Simulation summary

Within LDA, HgCd2S2Te in P3m1 is found to have a unit cell volume of 162.1 Å³, a number of formula units Z of 1 and a volume per atom of 27.01 Å³.
Within vdW-DF2, Pb2HgZnSe4 (lead mercury zinc selenide) in Pmmm is found to have a conventional cell volume of 236.0 Å³ and a number of atoms in the cell of 8.
Within r²SCAN, TiRhSi in Pnma is found to have a cell volume V of 172.2 Å³ and a number of formula units Z of 4.
Within r²SCAN, PrCuZn intermetallic in Pnma is found to have a unit cell volume of 242.9 Å³ and a number of atoms in the cell of 12.